Computed values

- Co2Sn13 (P-1), Ge substituting for Sn (site 1 of 7), 1 in 26: HSE06 hybrid DFT ΔE$_{sub}$ -0.01 eV